Simulation summary

La3VO6 [No. 36]; HSE06 (remark: the magnetic order is undecided); net magnetic moment 2.0 μB per formula unit
RbCo2Se3 [No. 63]; r2SCAN; net magnetic moment 0.00 μB per formula unit
RbSbO2 [C2/c]; r2SCAN+rVV10; net magnetic moment 0.00 μB per formula unit
Y3MgNi2Ag [Pmmn]; r2SCAN (remark: the magnetic order is undecided); net magnetic moment 0.60 μB per formula unit
MgIn2Te4 [R-3m]; r2SCAN+rVV10; net magnetic moment 0.00 μB per formula unit
YCoTiI7 [No. 5]; r2SCAN+U+rVV10; net magnetic moment 0.00 μB per formula unit
KCrP2S7 [No. 5]; r2SCAN; net magnetic moment 0.00 μB per formula unit
EuRu2As2 [No. 139]; PBEsol; net magnetic moment 6.87 μB per formula unit
zircon-type ScVO4; r2SCAN+U; net magnetic moment 0.00 μB per formula unit
Al2SbP [No. 122]; HSE06+D3; net magnetic moment 0.00 μB per formula unit
DyHf4Ru5 [No. 123]; r2SCAN (remark: 4f moments left out); net magnetic moment 0.00 μB per formula unit
Mg(OH)2 [No. 157]; r2SCAN+D3; net magnetic moment 0.00 μB per formula unit
Hf3NiCo2 [No. 164]; r2SCAN (remark: another spin order may be lower); net magnetic moment 1.10 μB per formula unit
KCuSc2S4 [No. 63]; r2SCAN; net magnetic moment 0.00 μB per formula unit
LiIn2AlF6 [No. 225]; r2SCAN; net magnetic moment 0.00 μB per formula unit
LaFeO3 [No. 221]; PBE (remark: another spin order may be lower); net magnetic moment 2.96 μB per formula unit